First-principles data

formula  symmetry  method  remark  result
monoclinic BaZrP2  C2/m  PET-OMat-S (machine-learned potential)  -  cell volume V 200.8 Å³; number of atoms in the cell 8
Cs2KAlSb2  Ibam  DFT-PBE  -  cell volume V (Z = 4) 1027 Å³
rhombohedral Eu3ThAl8  R3m  DFT (r2SCAN)  -  cell volume V (hexagonal axes, 36 atoms) 775.1 Å³; volume per atom 21.53 Å³
hexagonal CaCdGe  P-62m  PBE+D3(BJ)  -  cell volume V (Z = 3) 204.1 Å³
tetragonal PbSe (lead selenide)  I4/mmm  r²SCAN+rVV10  -  cell volume V 116.2 Å³; number of atoms in the cell 4
trigonal SnSi3  P3m1  PET-OMat-S (machine-learned potential)  -  cell volume V 95.73 Å³; number of formula units Z 1
cubic BaSrScTaO6  F-43m  DFT-PBEsol  -  cell volume V (40 atoms) 541.6 Å³; volume per atom 13.54 Å³
ZnAl2SnSb4  I-4  r²SCAN+rVV10  -  cell volume V 481.4 Å³; number of formula units Z 2
ErFeC2  Amm2  hybrid DFT (HSE06)  doubtful  cell volume V 98.19 Å³; number of formula units Z 2
SrMn15S16  R-3m  hybrid DFT (HSE06)  -  cell volume V (hexagonal axes) 1748 Å³; number of atoms in the cell 96
monoclinic GaAl3N4  Pm  DFT-PBEsol  -  cell volume V 171.0 Å³; number of formula units Z 2
hexagonal Y2NbCu6  P6/mmm  DFT (r2SCAN)  -  cell volume V (Z = 1) 143.6 Å³
tetragonal KLaFe2O6  P4/mmm  DFT (r2SCAN)  -  cell volume V (Z = 1) 112.8 Å³
L12 AuAg3  Pm-3m  EAM (force field)  -  cell volume V 67.25 Å³; number of formula units Z 1
tetragonal ZrCu2Ge2  I4/mmm  DFT (r2SCAN)  -  cell volume V (Z = 2) 154.1 Å³
trigonal SrRuSbO6  P312  DFT (r2SCAN)  -  cell volume V (Z = 1) 128.0 Å³
monoclinic CdZn3S2Se2  Pm  HISS  -  cell volume V 179.6 Å³; number of formula units Z 1; volume per atom 22.45 Å³
orthorhombic NbSnS4  Pmmn  rev-vdW-DF2  -  cell volume V (Z = 2) 257.8 Å³
tetragonal Ca2ScPd4Ga3  P-4m2  DFT (r2SCAN)  -  cell volume V 193.7 Å³; number of atoms in the cell 10
monoclinic YGaCl4  C2/m  rVV10  -  cell volume V 345.2 Å³; number of formula units Z 2; volume per atom 28.77 Å³
trigonal PmMn2O6  P-31m  DFT (r2SCAN)  -  cell volume V (Z = 1) 105.1 Å³; volume per atom 11.68 Å³
Zr2Ir3In2  R-3m  DFT (r2SCAN)  -  cell volume V (hexagonal axes, Z = 3) 401.0 Å³
cubic Hf2CoCu  Fm-3m  DFT (r2SCAN)  -  cell volume V (Z = 4) 255.6 Å³
NH4CrCl3  P-1  r²SCAN+rVV10  -  cell volume V 255.8 Å³; number of formula units Z 2